DFT results

Al6Fe6Ca (Immm, orthorhombic) was studied in DFT-r2SCAN, where its mean Bader basin volume (Ca) equals 12.1 Å³, its mean Bader basin volume (Fe) equals 17.4 Å³ and its mean Bader basin volume (Al) equals 11.3 Å³.